{"compound": "Cu2ZrTeS2", "space_group": "C2/m", "method": "DFT (r2SCAN)", "ΔE_hull [meV/atom]": 52, "atomization energy per atom [eV/atom]": 4.50, "ρ_calc [g/cm3]": 5.00, "energy of formation including the spin-orbit interaction [eV/atom]": -0.883}
{"compound": "FeCrF6", "space_group": "R-3", "method": "r2SCAN+U", "ΔE_hull [meV/atom]": 3, "ρ_calc [g/cm3]": 3.82}